{"formula": "Bi2Ga4Se6Te3", "case": "sheet", "xc": "DFT (r2SCAN)", "average DOS within approximately ±0.2 eV of the Fermi level [states/eV per atom]": 0.192}
{"formula": "PtK₂I₆", "sg": "P4/mnc", "xc": "r²SCAN+rVV10", "mass per unit volume [g/cm³]": 5.16, "signed distance to the hull of all other phases (positive above) [meV per atom]": -31, "E_coh [eV atom⁻¹]": 2.73, "lab value": "PtK2I6 (cubic, Fm-3m): density 5.18 g/cm³ (printed as specific gravity)"}